- cubic ScIrPdSn [F-43m]: r²SCAN ε2^inter(3 eV) 12, ε2^inter(5 eV) 15
- tetragonal Pd2PtSb [P4/mmm]: r²SCAN ε2^inter(0.5 eV) 23, ε2^inter(0.75 eV) 16, ε2^inter(1 eV) 17, ε2^inter(1.25 eV) 12, ε2^inter(1.5 eV) 14, ε2^inter(2 eV) 39
- YVB4 [Pbam]: r²SCAN ε2^inter(0.5 eV) 37, ε2^inter(0.75 eV) 29, ε2^inter(1 eV) 27, ε2^inter(1.25 eV) 24, ε2^inter(1.5 eV) 19, ε2^inter(2 eV) 17
- rhombohedral Sr3Pd7In2 [R-3m]: r²SCAN ε2^inter(3 eV) 8.4, ε2^inter(5 eV) 5.0
- hexagonal Rh3GaB [P63/mmc]: r²SCAN ε2^inter(0.5 eV) 25, ε2^inter(0.75 eV) 48, ε2^inter(1 eV) 44, ε2^inter(1.25 eV) 24, ε2^inter(1.5 eV) 26, ε2^inter(2 eV) 26
- monoclinic SrYb2(PO4)2·2H2O [C2/m]: r²SCAN ε2^inter(3 eV) 0.58, ε2^inter(5 eV) 0.27
- rhombohedral Ba2CoIrGa6 [R-3m]: r²SCAN ε2^inter(0.5 eV) 32, ε2^inter(0.75 eV) 28, ε2^inter(1 eV) 24, ε2^inter(1.25 eV) 25, ε2^inter(1.5 eV) 23, ε2^inter(2 eV) 17
- hexagonal La3IrAl3Ge2 [P-62m]: r²SCAN ε2^inter(3 eV) 21, ε2^inter(5 eV) 8.3
- monoclinic TaW2Mo8 [C2/m]: r²SCAN ε2^inter(0.5 eV) 56, ε2^inter(0.75 eV) 25, ε2^inter(1 eV) 26, ε2^inter(1.25 eV) 26, ε2^inter(1.5 eV) 30, ε2^inter(2 eV) 29
- cubic TiNi4Pt [F-43m]: r²SCAN ε2^inter(3 eV) 19, ε2^inter(5 eV) 6.2
- hexagonal HfTiCSe [P63mc]: r²SCAN ε2^inter(0.5 eV) 46, ε2^inter(0.75 eV) 39, ε2^inter(1 eV) 35, ε2^inter(1.25 eV) 29, ε2^inter(1.5 eV) 19, ε2^inter(2 eV) 9.5
- ScZrCSe [P-6m2]: r²SCAN ε2^inter(3 eV) 11, ε2^inter(5 eV) 10
- Hf6AuAl2 [P-62m]: r²SCAN ε2^inter(0.5 eV) 46, ε2^inter(0.75 eV) 23, ε2^inter(1 eV) 18, ε2^inter(1.25 eV) 17, ε2^inter(1.5 eV) 19, ε2^inter(2 eV) 24
- rhombohedral V4GeC2 [R-3m]: r²SCAN ε2^inter(3 eV) 16, ε2^inter(5 eV) 12
- tetragonal Y2Pd3GaSn4 [P-4m2]: r²SCAN ε2^inter(3 eV) 15, ε2^inter(5 eV) 7.7
- tetragonal La2Pd4InSb3 [P-4m2]: r²SCAN ε2^inter(3 eV) 9.7, ε2^inter(5 eV) 7.8
- tetragonal K8CaTe6 [I-42m]: r2SCAN+rVV10 ε2^inter(3 eV) 0.09, ε2^inter(5 eV) 6.4
- orthorhombic La5Bi4Te [Immm]: r2SCAN+rVV10 ε2^inter(0.5 eV) 1.0, ε2^inter(0.75 eV) 0.48, ε2^inter(1 eV) 0.79, ε2^inter(1.25 eV) 3.7, ε2^inter(1.5 eV) 8.2, ε2^inter(2 eV) 10
- hexagonal PaHg [P-6m2]: r²SCAN ε2^inter(3 eV) 18, ε2^inter(5 eV) 5.6
- Rh7B3 [P63mc]: r²SCAN ε2^inter(3 eV) 13, ε2^inter(5 eV) 8.0
- AgAu14Sn [P4/mmm]: r²SCAN ε2^inter(3 eV) 9.1, ε2^inter(5 eV) 4.6
- VMo2Rh3 [Cmmm]: r²SCAN ε2^inter(3 eV) 27, ε2^inter(5 eV) 9.7
- rhombohedral La2CuAl6Si4 [R-3m]: r²SCAN ε2^inter(3 eV) 19, ε2^inter(5 eV) 8.6
- tetragonal Mg2NiGa8 [P4/mmm]: r²SCAN ε2^inter(3 eV) 12, ε2^inter(5 eV) 3.6
- rhombohedral Ga7Sn6 [R-3m]: r²SCAN ε2^inter(0.5 eV) 210, ε2^inter(0.75 eV) 158, ε2^inter(1 eV) 115, ε2^inter(1.25 eV) 72, ε2^inter(1.5 eV) 45, ε2^inter(2 eV) 26
- L12 YPt3 [Pm-3m]: r²SCAN ε2^inter(0.5 eV) 12, ε2^inter(0.75 eV) 16, ε2^inter(1 eV) 12, ε2^inter(1.25 eV) 13, ε2^inter(1.5 eV) 24, ε2^inter(2 eV) 21
- rhombohedral Y4RhCu2Zn [R-3m]: r²SCAN ε2^inter(3 eV) 9.3, ε2^inter(5 eV) 8.9
- CeEuN2 [R-3m]: r²SCAN ε2^inter(0.5 eV) 19, ε2^inter(0.75 eV) 12, ε2^inter(1 eV) 8.1, ε2^inter(1.25 eV) 6.4, ε2^inter(1.5 eV) 3.7, ε2^inter(2 eV) 6.4
- monoclinic Mg2HfNbN4 [P2/m]: r²SCAN ε2^inter(3 eV) 7.7, ε2^inter(5 eV) 3.5
- ThCr2Si2-type KNi2Se2: r²SCAN ε2^inter(3 eV) 0.43, ε2^inter(5 eV) 4.8
- hexagonal LaPdAu [P-62m]: r²SCAN ε2^inter(0.5 eV) 45, ε2^inter(0.75 eV) 44, ε2^inter(1 eV) 34, ε2^inter(1.25 eV) 26, ε2^inter(1.5 eV) 18, ε2^inter(2 eV) 12
- orthorhombic Cu3Au2Ge [Cmmm]: r²SCAN ε2^inter(3 eV) 9.2, ε2^inter(5 eV) 6.2